1. Zr2Ni2AlBi (I-42d, no. 122): r2SCAN highest LO frequency of the IR-active modes 310 1/cm
2. CdZn4O5 (I-4m2, no. 119), cadmium-site vacancy (VCd): r²SCAN with HSE06 band edges (remark: further charges may be stable) emission linewidth at 300 K for electron capture by the -1 charge state 0.35 eV
3. Hg3ZnS4 (P-43m, no. 215): r²SCAN+rVV10 average volume per atom 23.9 Å3/atom
4. Pb2Rh2O7 (Fd-3m, no. 227): r2SCAN shortest Rh–O bond length 1.99 angstrom, shortest Pb–O bond length 2.20 angstrom
5. MgP8N14 (Cmcm, no. 63), temperature: 300: r2SCAN four-phonon contribution to the total scattering rate of heat-carrying phonons at 300 K (BTE, r2SCAN) 8.8 %, mean free path above which phonons carry half of the heat at 300 K (Boltzmann transport, r²SCAN) 31.0 nm
6. half-Heusler TiPtGe (F-43m), -1% uniaxial strain along [001]: WC strain energy per atom 0.600 meV atom⁻¹, uniaxial stress σ (positive in tension) -1.104 GPa
7. Rh4SnSb (Cmcm): r2SCAN unscreened intraband plasma energy 3.08 eV, minimum Drude plasma frequency over polarization directions 2.31 eV, lowest plasmon excitation energy 19.71 eV, plasmonic FOM (−Re ε/Im ε) at 633 nm 0.10, solar absorptivity of the opaque material 40 %, daylight transmittance of a 10 nm film 19 %
8. Mg(HF)2(AsF6)2 (P-1, no. 2): r²SCAN+rVV10 electron m* at 19° relative to [1−10] 0.90 m₀, electron m* at 9° relative to [101] 0.94 m₀, electron m* at 17° relative to [11−1] 1.1 m₀
9. Zr2Ir (I4/mcm, no. 140): r2SCAN electronic density of states at the Fermi level N(EF) 0.97 per eV per atom
10. C4H6N2Te2Si (Pmmn, no. 59), at 1 GPa: LDA calculated band-gap energy 2.41 eV
11. Cd4Te3Se (Pmm2, no. 25), nitrogen-on-selenium substitution (NSe), growth conditions giving the lowest defect formation energy: r²SCAN+rVV10 with HSE06 band edges defect formation energy at the valence band maximum (q = 0) 3.44 eV, defect formation energy at the valence band maximum (q = -1) 3.48 eV
12. ScTiN2 (R-3m, no. 166): r2SCAN abs. cross section per particle volume (small sphere in water, 400–700 nm) 22 μm²/μm³, abs. cross section per particle volume (small sphere in water, 700–1350 nm) 18 μm²/μm³
13. La4AgZn2Al (C2/m), C2/m order: WC (remark: doubtful: it includes the strain energy of another functional's geometry) ΔHf -0.24 eV per atom
14. RuCu3Si3 (P1, no. 1): r2SCAN ΔHf -0.21 eV per atom
15. Ba2NiSb2 (Ibam, no. 72): r²SCAN+rVV10 electronic density of states at the Fermi level N(EF) 0.85 per eV per atom
16. 3C-SiC, diffusion of the P_Si-V_Si complex, q = +1: HSE06 (remark: In r2SCAN the search met a form with two or more host atoms on other elements' sites, 3.4 eV under the path's top; The program warned of excitonic_instability at the lowest form or on the highest hop, so an electronic state may not be the lowest; At the highest saddle the closed shell isn't the lowest electronic state; If the spin changes on the way, to 2 unpaired electrons, the barrier in r2SCAN could be as low as 5.68 eV; If the spin changes on the way, to 2 unpaired electrons, the barrier in HSE06 could be as low as 6.40 eV; this method missed its lab check) ΔEm for three-dimensional migration 7.07 eV